Compound	Symmetry	Functional	Result
orthorhombic RuSi$_{2}$	Cmce, orthorhombic	DFT-HSE06	calculated minimum direct band gap 1.14 eV
antiperovskite Sm$_{3}$InN	-	DFT-r2SCAN	NN Sm–N separation 2.47 Å; NN Sm–In separation 3.49 Å